Computed values

Q: What does DFT (r2SCAN) give for HgCd$_5$O$_6$ in C2/m, monoclinic?
A: The phonon MFP at 50% of cumulative κ$_L$ at 300 K from the Boltzmann transport equation with r2SCAN is 26.4 nm and the four-phonon contribution to the total scattering rate of heat-carrying phonons at 300 K (BTE, r2SCAN) is 10.6 %.